Computed values

Compound, Space group, Theory, Result
TiMo2Sn, Ama2, r2SCAN, cell volume V 267.1 Å³; number of formula units Z 4
Zr2Co3Bi2, #115, r2SCAN, cell volume V (7 atoms) 125.6 Å³; volume per atom 17.94 Å³
Sc2Fe3As, P63/mmc, r2SCAN, cell volume V (Z = 2) 178.3 Å³
LaAl4Si3, #12, r2SCAN, cell volume V 662.1 Å³; number of formula units Z 4
Cu(IO3)2, P21, r2SCAN+U, cell volume V (Z = 2) 264.4 Å³
Li2TeO4, #74, PBE, cell volume V (28 atoms) 318.4 Å³
Gd(OH)Se, #11, r2SCAN, cell volume V (8 atoms) 139.0 Å³
Y2RuFeZn, #44, r2SCAN, cell volume V 197.6 Å³; number of atoms in the cell 10
ZnSnSb2, #122, MACE-MPA-0 (machine-learned potential), cell volume V (16 atoms) 515.0 Å³; volume per atom 32.19 Å³
MnRh2In, #166, HSE06, cell volume V (hexagonal axes) 184.7 Å³; number of atoms in the cell 12
HfCoGe, #129, r2SCAN, cell volume V 91.08 Å³; number of formula units Z 2
AlPTe2Se2, P1, r2SCAN+D3(BJ), cell volume V (6 atoms) 175.0 Å³; volume per atom 29.16 Å³
La3ThN4, #166, PBE, cell volume V (hexagonal axes) 440.9 Å³; number of atoms in the cell 24
AgSn2, #140, LDA, cell volume V (12 atoms) 268.2 Å³
GaAs, -, r2SCAN, cell volume V 182.1 Å³; number of atoms in the cell 8
GaBN2, #39, r2SCAN+rVV10, cell volume V (Z = 4) 170.3 Å³